Within r2SCAN meta-GGA, YScO2 (R-3m) is found to have an absorption of a small sphere in water (400 to 700 nm) of 35 μm²/μm³ and an absorption of a small sphere in water (700 to 1350 nm) of 6.8 μm²/μm³.
LuCoGe2 (Cmcm) was studied in r2SCAN meta-GGA, where its absorption of a small sphere in water (400 to 700 nm) equals 15 μm²/μm³ and its absorption of a small sphere in water (700 to 1350 nm) equals 8.1 μm²/μm³.
Ca3InGa2 (P4/mmm) was studied in r2SCAN meta-GGA, where its absorption of a small sphere in water (400 to 700 nm) equals 25 μm²/μm³ and its absorption of a small sphere in water (700 to 1350 nm) equals 5.5 μm²/μm³.
Ti4MnCo (P4/mmm) was studied in r2SCAN meta-GGA, where its absorption of a small sphere in water (400 to 700 nm) equals 13 μm²/μm³ and its absorption of a small sphere in water (700 to 1350 nm) equals 4.8 μm²/μm³.
Within r2SCAN meta-GGA, ordered PdIn0.5Ga0.5 (P4/mmm) is found to have an absorption of a small sphere in water (400 to 700 nm) of 25 μm²/μm³ and an absorption of a small sphere in water (700 to 1350 nm) of 5.5 μm²/μm³.
La2CuAg (Pmn21) was studied in r2SCAN meta-GGA, where its absorption of a small sphere in water (400 to 700 nm) equals 26 μm²/μm³ and its absorption of a small sphere in water (700 to 1350 nm) equals 4.5 μm²/μm³.
Within r2SCAN meta-GGA, OsBe4Si (F-43m) is found to have an absorption of a small sphere in water (400 to 700 nm) of 5.1 μm²/μm³ and an absorption of a small sphere in water (700 to 1350 nm) of 0.96 μm²/μm³.
YSc3Au2 (Pmc21) was studied in r2SCAN meta-GGA, where its absorption of a small sphere in water (400 to 700 nm) equals 19 μm²/μm³ and its absorption of a small sphere in water (700 to 1350 nm) equals 5.5 μm²/μm³.